Simulation summary

At the r2SCAN+U level, orthorhombic GeMn3O4 in #31 shows a mean Bader charge (Mn) of 1.43 e, a mean Bader charge (Ge) of 1.25 e and a mean Bader charge (O) of -1.38 e.
At the DFT (r2SCAN) level, hexagonal CaPdZn in #189 shows a mean Bader charge (Ca) of 1.35 e, a mean Bader charge (Pd) of -1.26 e and a mean Bader charge (Zn) of -0.09 e.
According to DFT (r2SCAN), trigonal AlCu2O4Sc in #164 has a mean Bader charge (Cu) of 0.58 e, a mean Bader charge (Sc) of 2.04 e, a mean Bader charge (Al) of 2.58 e and a mean Bader charge (O) of -1.45 e.
According to DFT (r2SCAN), monoclinic dicalcium silicate in #15 has a mean Bader charge (Ca) of 1.60 e, a mean Bader charge (Si) of 3.30 e and a mean Bader charge (O) of -1.63 e.
According to r2SCAN+rVV10, Cs3AuSe2 in R-3c has a mean Bader charge (Cs) of 0.77 e, a mean Bader charge (Au) of -0.29 e and a mean Bader charge (Se) of -1.01 e.
According to r2SCAN+rVV10, Rb2MnAlSe4 in Fddd has a mean Bader charge (Rb) of 0.83 e, a mean Bader charge (Mn) of 1.06 e, a mean Bader charge (Al) of 2.23 e and a mean Bader charge (Se) of -1.24 e.
At the DFT (r2SCAN) level, tetragonal InIr4Si3Y2 in #115 shows a mean Bader charge (Y) of 1.85 e, a mean Bader charge (Ir) of -1.77 e, a mean Bader charge (In) of 0.58 e and a mean Bader charge (Si) of 0.93 e.
According to DFT (r2SCAN), tetragonal PPd2SiSr in #107 has a mean Bader charge (Sr) of 1.39 e, a mean Bader charge (Pd) of -0.47 e, a mean Bader charge (Si) of 0.56 e and a mean Bader charge (P) of -1.01 e.
According to DFT (r2SCAN), ThCr2Si2-type Co2NpSi2 has a mean Bader charge (Np) of 1.46 e, a mean Bader charge (Co) of -0.56 e and a mean Bader charge (Si) of -0.17 e.
At the DFT (r2SCAN) level, Ba2Zn3Ga2 in C2/m shows a mean Bader charge (Ba) of 1.19 e, a mean Bader charge (Zn) of -0.38 e and a mean Bader charge (Ga) of -0.62 e.
According to DFT (r2SCAN), tetragonal Hf2InZn in #123 has a mean Bader charge (Hf) of 0.86 e, a mean Bader charge (Zn) of -0.77 e and a mean Bader charge (In) of -0.95 e.
At the DFT (r2SCAN) level, hexagonal AuC2GaNb4 in #187 shows a mean Bader charge (Nb) of 1.38 e, a mean Bader charge (Au) of -1.07 e, a mean Bader charge (Ga) of -0.69 e and a mean Bader charge (C) of -1.89 e.